- InAs0.1875P0.8125/InAs0.4375P0.5625 on InP(001): HSE06 with spin–orbit coupling band offset CBM(InAs0.4375P0.5625) − CBM(InAs0.1875P0.8125) -0.112 eV, band offset VBM(InAs0.1875P0.8125) − VBM(InAs0.4375P0.5625) -0.158 eV, calculated energy gap of InAs0.1875P0.8125 1.166 eV, calculated energy gap of InAs0.4375P0.5625 0.896 eV
- HgReO3 (Pmmm): r²SCAN+rVV10 calculated electronic band gap 0.0 eV
- Ta8Rh (I4/mmm): PBEsol with spin–orbit coupling (1/ρ)(dρ/dT) at 300 K 0.35 % per K, 77 K resistivity 3.7 μΩ·cm, electrical resistivity ρ at 300 K of a 8 nm wire oriented along the most favourable of the three axes 18 μΩ·cm, current-weighted MFP at 300 K 5.1 nm, Drude lifetime τ_D at T = 300 K 8.9 fs, κ_el at 300 K from the Wiedemann–Franz relation 34 W/(m K)
- Cs2CrVS4 (Fddd): r²SCAN+rVV10 electron band mass 5.00 m₀
- TmBi (Fm-3m): r²SCAN+rVV10 ΔH_f -1.0 eV/atom
- Mg3Nb2O8 (R-3m), on the lattice of Mg3V2O8: r2SCAN meta-GGA lowest ω_opt(Γ) (< 0 if imaginary) 138.0 cm⁻¹, direction-averaged optical dielectric constant 3.467, directionally averaged long-wavelength refractive index 1.862, extraordinary minus ordinary refractive index 0.026
- SiSe2 (P-3m1), +2.25% biaxial strain in the (0001) plane: DFT-LDA (remark: doubtful: the gap is so narrow that the bands may be inverted) hole effective mass m_h* harmonically averaged over directions 0.357 m₀
- Co3Se4 (C2/m): r2SCAN meta-GGA C44 46.2 GPa, C55 41.6 GPa, C66 62.8 GPa, C15 -16.6 GPa, C25 -10.1 GPa, C35 -22.2 GPa
- orthorhombic As2O5 (101)/tetragonal AgAlS2 (110): r²SCAN+rVV10 with HSE06 band edges band offset VBM(As2O5) − VBM(AgAlS2) -2.64 eV, band offset CBM(As2O5) − CBM(AgAlS2) -2.04 eV
- Ti2PBi (P63/mmc), neutral P antisite on the Bi site (PBi), 32-atom cell, from the pure elements: r2SCAN meta-GGA formation energy E_f -1.1 eV
- ZnIn5Ga4 (C2/m): r2SCAN meta-GGA volume 22 Å³/atom
- diamond-cubic C, In interstitial migration, q=+1: RPA+ on r²SCAN's orbitals (remark: In r2SCAN a form with the displaced host atom further from the guest, or the host further rearranged, lies up to 0.6 eV below the lowest compact form; At the highest saddle the closed shell isn't the lowest electronic state; If the spin changes on the way, to 2 unpaired electrons, the barrier in r2SCAN could be as low as 4.68 eV; If the spin changes on the way, to 2 unpaired electrons, the barrier in HSE06 could be as low as 4.81 eV; r2SCAN's gap at that k-point is only 0.21 eV in one structure, and the RPA is unsure at small gaps; r2SCAN's own value at that k-point differs by 0.54 eV from that with the cell's usual sampling, so the defect's levels disperse or its state differs) barrier to long-range migration in 3D 4.84 eV
- CsRb4SnP3 (P21/c): r²SCAN+rVV10 signed distance to the hull of all other phases (positive above) 17 meV per atom, cohesive energy 2.50 eV/atom
- rock-salt SrO (Fm-3m), Fe on Sr's site, in the growth that favours it most: r²SCAN with HSE06 band edges formation energy at the VBM for charge state 0 1.69 eV, formation energy at the VBM for charge state -1 6.03 eV, formation energy at the VBM for charge state -2 10.92 eV
- K6Mg3As4S14 (I213): HSE06 hybrid DFT calculated electronic band gap 3.0 eV
- C12H22O2 (P21): r²SCAN+rVV10 energy above the convex hull 105 meV per atom, cohesive energy 4.39 eV/atom, ρ_calc 1.17 g/cm³